Formula	Symmetry	Case	Functional	Result	experimental value
Al4 Cu2 Ir1	Cmmm, #65	-	PBEsol	softest optical mode frequency at q = 0 (negative if unstable) 101.3 cm-1; α$_V$/3 (300 K) 10.49 ×10⁻⁶ K⁻¹; heat-capacity-weighted average of the mode Grüneisen parameters at 300 K 1.751; Cp (300 K) 160.79 J/(mol K); entropy at 298.15 K 191.10 J/(mol K)	-
Bi1 Co1 Ti1	F$\bar{4}$3m, #216	-	r²SCAN	softest optical mode frequency at q = 0 (negative if unstable) 205.1 cm-1; α$_V$/3 (300 K) 8.846 ×10⁻⁶ K⁻¹; heat-capacity-weighted average of the mode Grüneisen parameters at 300 K 1.688; Cp (300 K) 70.53 J/(mol K); entropy at 298.15 K 94.20 J/(mol K)	-
Ta1 W3	Pm$\bar{3}$n, #223	-	PET-OMAD-S (machine-learned potential)	softest optical mode frequency at q = 0 (negative if unstable) 97.39 cm-1; α$_V$/3 (300 K) 4.967 ×10⁻⁶ K⁻¹; heat-capacity-weighted average of the mode Grüneisen parameters at 300 K 1.649; Cp (300 K) 96.20 J/(mol K); entropy at 298.15 K 141.52 J/(mol K)	-
Ca5 S4 Se1	I4/mmm, #139	-	r²SCAN	softest optical mode frequency at q = 0 (negative if unstable) 67.97 cm-1; α$_V$/3 (300 K) 12.97 ×10⁻⁶ K⁻¹; heat-capacity-weighted average of the mode Grüneisen parameters at 300 K 1.427; Cp (300 K) 235.4 J/(mol K); entropy at 298.15 K 298.0 J/(mol K)	-
MgCd2S3	P-3m1	-	r²SCAN	softest optical mode frequency at q = 0 (negative if unstable) 78.12 cm-1; α$_V$/3 (300 K) 16.84 ×10⁻⁶ K⁻¹; α$_{⊥c}$(300 K) 16.57 ×10⁻⁶ K⁻¹; linear thermal expansivity along c at 300 K 17.39 ×10⁻⁶ K⁻¹; heat-capacity-weighted average of the mode Grüneisen parameters at 300 K 2.067; Cp (300 K) 144.90 J/(mol K)	-
N2 Sr1 Zr1	R$\bar{3}$m, #166	-	r²SCAN	softest optical mode frequency at q = 0 (negative if unstable) 83.11 cm-1; α$_V$/3 (300 K) 11.30 ×10⁻⁶ K⁻¹; α$_{⊥c}$(300 K) 12.47 ×10⁻⁶ K⁻¹; linear thermal expansivity along c at 300 K 8.963 ×10⁻⁶ K⁻¹; heat-capacity-weighted average of the mode Grüneisen parameters at 300 K 2.351; Cp (300 K) 84.36 J/(mol K)	-
SiTe$_2$ (silicon ditelluride)	I$\bar{4}$2d, #122	-	r²SCAN	softest optical mode frequency at q = 0 (negative if unstable) 46.82 cm-1; Cp (300 K) 69.24 J/(mol K); entropy at 298.15 K 119.19 J/(mol K)	-
Ir2 Ni1 Pt1	Pmmm, #47	-	PBEsol	softest optical mode frequency at q = 0 (negative if unstable) 102.8 cm-1; α$_V$/3 (300 K) 7.609 ×10⁻⁶ K⁻¹; heat-capacity-weighted average of the mode Grüneisen parameters at 300 K 2.423; Cp (300 K) 100.44 J/(mol K); entropy at 298.15 K 142.12 J/(mol K)	-
NiAs-type barium monoxide (BaO)	P6$_3$/mmc, #194	relaxed from P63/mmc	PET-OMAD-S (machine-learned potential)	softest optical mode frequency at q = 0 (negative if unstable) 81.20 cm-1; α$_V$/3 (300 K) 16.65 ×10⁻⁶ K⁻¹; α$_{⊥c}$(300 K) 17.25 ×10⁻⁶ K⁻¹; linear thermal expansivity along c at 300 K 15.47 ×10⁻⁶ K⁻¹; heat-capacity-weighted average of the mode Grüneisen parameters at 300 K 1.853; Cp (300 K) 47.86 J/(mol K)	BaO (Fm-3m): linear thermal expansion coefficient = 17.8 10⁻⁶/K (mean), Grüneisen parameter = 1.56, heat capacity = 47.78 J/(mol K); BaO (NaCl type, Fm-3m): linear thermal expansion coefficient = 12.8 10⁻⁶/K (mean coefficient on heating, labelled alpha-1000)
Cu1 Ga2 Ta1	P4/mmm, #123	-	PET-OMAD-S (machine-learned potential)	softest optical mode frequency at q = 0 (negative if unstable) 63.18 cm-1; α$_V$/3 (300 K) 10.88 ×10⁻⁶ K⁻¹; heat-capacity-weighted average of the mode Grüneisen parameters at 300 K 1.647; Cp (300 K) 97.08 J/(mol K); entropy at 298.15 K 148.16 J/(mol K)	-
As4 Ca3 P2 Sr3	P$\bar{6}$2m, #189	-	PET-OMAD-S (machine-learned potential)	softest optical mode frequency at q = 0 (negative if unstable) 72.37 cm-1; α$_V$/3 (300 K) 11.02 ×10⁻⁶ K⁻¹; heat-capacity-weighted average of the mode Grüneisen parameters at 300 K 1.052; Cp (300 K) 288.0 J/(mol K); entropy at 298.15 K 431.0 J/(mol K)	-
NbRhSi	F-43m	-	r²SCAN	softest optical mode frequency at q = 0 (negative if unstable) 249.2 cm-1; α$_V$/3 (300 K) 5.449 ×10⁻⁶ K⁻¹; heat-capacity-weighted average of the mode Grüneisen parameters at 300 K 1.496; Cp (300 K) 67.41 J/(mol K); entropy at 298.15 K 75.03 J/(mol K)	-
antiperovskite Y$_3$InC	-	-	PET-OMAD-S (machine-learned potential)	softest optical mode frequency at q = 0 (negative if unstable) 102.8 cm-1; α$_V$/3 (300 K) 6.742 ×10⁻⁶ K⁻¹; heat-capacity-weighted average of the mode Grüneisen parameters at 300 K 0.958; Cp (300 K) 115.50 J/(mol K); entropy at 298.15 K 173.65 J/(mol K)	-
MgCd3Te4	I-42m	-	PBEsol	softest optical mode frequency at q = 0 (negative if unstable) 36.43 cm-1; α$_V$/3 (300 K) 4.360 ×10⁻⁶ K⁻¹; heat-capacity-weighted average of the mode Grüneisen parameters at 300 K 0.445; Cp (300 K) 193.36 J/(mol K); entropy at 298.15 K 364.40 J/(mol K)	-
Ti$_3$Al (trititanium aluminide)	I4/mmm, #139	-	r²SCAN	softest optical mode frequency at q = 0 (negative if unstable) 193.3 cm-1; α$_V$/3 (300 K) 7.823 ×10⁻⁶ K⁻¹; heat-capacity-weighted average of the mode Grüneisen parameters at 300 K 1.199; Cp (300 K) 93.84 J/(mol K); entropy at 298.15 K 105.16 J/(mol K)	Ti3Al (D0_19, P63/mmc): linear thermal expansion coefficient = 12 10⁻⁶/K
Ag1 Ba1 Se3 Y1	Cmcm, #63	-	PBEsol	softest optical mode frequency at q = 0 (negative if unstable) 44.61 cm-1; α$_V$/3 (300 K) 16.49 ×10⁻⁶ K⁻¹; heat-capacity-weighted average of the mode Grüneisen parameters at 300 K 1.566; Cp (300 K) 148.56 J/(mol K); entropy at 298.15 K 253.02 J/(mol K)	-
Hf1 Ir1 Sn1	F$\bar{4}$3m, #216	-	PBEsol	softest optical mode frequency at q = 0 (negative if unstable) 141.9 cm-1; α$_V$/3 (300 K) 6.950 ×10⁻⁶ K⁻¹; heat-capacity-weighted average of the mode Grüneisen parameters at 300 K 1.681; Cp (300 K) 75.63 J/(mol K); entropy at 298.15 K 120.78 J/(mol K)	-
Al3 Co1 Ni1 Pt1	P4mm, #99	-	PBEsol	softest optical mode frequency at q = 0 (negative if unstable) 83.21 cm-1; α$_V$/3 (300 K) 11.80 ×10⁻⁶ K⁻¹; heat-capacity-weighted average of the mode Grüneisen parameters at 300 K 2.226; Cp (300 K) 138.96 J/(mol K); entropy at 298.15 K 166.02 J/(mol K)	-
orthorhombic indium monosulfide (InS)	-	-	PBEsol	softest optical mode frequency at q = 0 (negative if unstable) 41.52 cm-1; α$_V$/3 (300 K) 3.309 ×10⁻⁶ K⁻¹; heat-capacity-weighted average of the mode Grüneisen parameters at 300 K 0.148; Cp (300 K) 46.56 J/(mol K); entropy at 298.15 K 71.12 J/(mol K)	heat capacity = 11.502 cal/(mol K) (298 K), standard entropy = 67 J/(mol K) (298.15 K)
HfPtSi	Pnma	-	r²SCAN	softest optical mode frequency at q = 0 (negative if unstable) 74.47 cm-1; α$_V$/3 (300 K) 7.802 ×10⁻⁶ K⁻¹; heat-capacity-weighted average of the mode Grüneisen parameters at 300 K 2.066; Cp (300 K) 69.06 J/(mol K); entropy at 298.15 K 94.65 J/(mol K)	-
Ir1 Mg1 Ru1 Ta1	F$\bar{4}$3m, #216	-	r²SCAN	softest optical mode frequency at q = 0 (negative if unstable) 156.2 cm-1; α$_V$/3 (300 K) 6.157 ×10⁻⁶ K⁻¹; heat-capacity-weighted average of the mode Grüneisen parameters at 300 K 1.733; Cp (300 K) 92.24 J/(mol K); entropy at 298.15 K 116.08 J/(mol K)	-
BaSe (barium selenide)	P6$_3$/mmc, #194	-	PET-OMAD-S (machine-learned potential)	softest optical mode frequency at q = 0 (negative if unstable) 73.57 cm-1; α$_V$/3 (300 K) 13.56 ×10⁻⁶ K⁻¹; α$_{⊥c}$(300 K) 10.83 ×10⁻⁶ K⁻¹; linear thermal expansivity along c at 300 K 19.02 ×10⁻⁶ K⁻¹; heat-capacity-weighted average of the mode Grüneisen parameters at 300 K 1.263; Cp (300 K) 49.72 J/(mol K)	-